Computed values

Crystal	Space group	Theory	Remark	Result
Hg$_{15}$Cd$_{16}$OsO$_{16}$Se$_{16}$	P1	DFT-r2SCAN	the magnetic order is undecided	net magnetic moment 0.78 μB per formula unit
Co$_{2}$FeTiS$_{4}$	Cm	DFT-r2SCAN	-	net moment per formula unit 0.00 μB
RuOF	P3m1	DFT-PBEsol	another spin order may be lower	magnetic moment 0.80 μB per formula unit
DyPo	R-3m	DFT-HSE06	-	magnetic moment 0.00 μB per formula unit
LuRhC$_{2}$	Amm2	DFT-r2SCAN	-	total spin moment 0.00 μB per formula unit
MnVO$_{3}$(SO$_{4}$)	P2$_{1}$	r2SCAN+U+rVV10	the magnetic order is undecided	magnetic moment per formula unit 4.0 μB
KY$_{2}$CuO$_{4}$	P$\bar{3}$m1	DFT-r2SCAN	-	net magnetic moment 0.00 μB per formula unit
Sc$_{5}$O$_{2}$	C2/c	DFT-r2SCAN	-	net moment per formula unit 0.00 μB
TaMnCo$_{2}$	Fm$\bar{3}$m	DFT-r2SCAN	-	total spin moment 6.0 μB/formula unit
Cu$_{2}$MnSiSSe$_{3}$	Cm	mBJ	another spin order may be lower	total magnetic moment per formula unit 5.00 μB
TaSe$_{2}$ (tantalum diselenide)	R$\bar{3}$m	r2SCAN+rVV10	-	magnetic moment 0.00 μB/formula unit
Ba$_{2}$YAlSe$_{5}$	P$\bar{1}$	r2SCAN+rVV10	-	magnetic moment per formula unit 0.00 μB
CaGa$_{2}$Sb$_{2}$O$_{7}$	R32	DFT-r2SCAN	-	total magnetic moment 0.00 μB per formula unit
Lu$_{3}$AsTe$_{2}$Cl$_{2}$	Cmmm	DFT-r2SCAN	-	magnetic moment 0.00 μB/formula unit
LaCo$_{2}$Al$_{2}$B	P4/mmm	AM05	-	total spin moment per formula unit 1.18 μB
CrCd3Te4	P-43m	DFT-r2SCAN	another spin order may be lower	net magnetic moment 4.0 μB per formula unit
Cd$_{4}$MnS$_{5}$	R3m	WC	other calculations of this phase find no net moment	magnetic moment per formula unit 5.0 μB
ScIn$_{2}$Cl$_{5}$	Pnma	r2SCAN+rVV10	-	net moment per formula unit 0.00 μB
RbNaS$_{2}$O$_{7}$	P$\bar{1}$	DFT-r2SCAN	-	total magnetic moment 0.00 μB/formula unit
C$_{4}$H$_{18}$Cl$_{2}$CuN$_{10}$O$_{2}$	P$\bar{1}$	r2SCAN+rVV10	-	magnetic moment per formula unit 0.00 μB
BaLa2O4	Fd-3m	DFT-HSE06	-	magnetic moment 0.00 μB/formula unit
IrPdAs$_{4}$	P2$_{1}$/c	r2SCAN+rVV10	-	total magnetic moment 0.00 μB/formula unit
CuSeO$_{3}$ (copper selenite)	Pnma	r2SCAN+U	-	net moment per formula unit 0.00 μB
NaPbP	P6$_{3}$mc	DFT-r2SCAN	-	total magnetic moment 0.00 μB/formula unit